First-principles data

When Cs3Mo4O4(PO4)3 (P1) is calculated with HSE06, the calculated band gap E_g is 1.42 eV.

We ran r²SCAN0 on monoclinic Mg2Zn8Se8TeS (C2, #5) and found that its calculated band gap E_g is 3.39 eV.

We ran HSE06 on monoclinic Na3Ta2NbN6 (C2/m, #12) and found that its calculated band gap E_g is 2.11 eV.

When monoclinic FeSbTe (P2_1/c, #14) (+1.5% uniaxial deformation along [100]) is calculated with PBEsol+DMFT, the calculated band gap E_g is 0.28 eV.

When rhombohedral Li4BaBi2 (R-3m, #166) is calculated with HSE06, the calculated band gap E_g is 0.90 eV.

When tetragonal VCuZn2 (P4/mmm, #123) is calculated with PBEsol+SOC (remark: not the ground state), the calculated band gap E_g is 0.00 eV.

When rhombohedral Na3Li3CoBr8 (R-3m, #166) is calculated with HSE06, the calculated band gap E_g is 3.90 eV.

When monoclinic K2Li3I5 (C2/m, #12) ([001], [010] shear strain component = +5.4%) is calculated with HSE06, the calculated band gap E_g is 4.89 eV.

When tetragonal Mg8Se5S3 (I4/mmm, #139) is calculated with HSE06@PBE, the calculated band gap E_g is 2.94 eV.

When monoclinic ZrS2O8 (C2/m, #12) (cell parameters taken from PtS2O8) is calculated with HSE06, the calculated band gap E_g is 5.40 eV.

When tetragonal LaAuGa6 (P4/mmm, #123) (+2% (100) biaxial strain) is calculated with HSE06, the calculated band gap E_g is 0.00 eV.

When tetragonal CrRh6Pt (P4/mmm, #123) is calculated with HSE06, the calculated band gap E_g is 0.00 eV.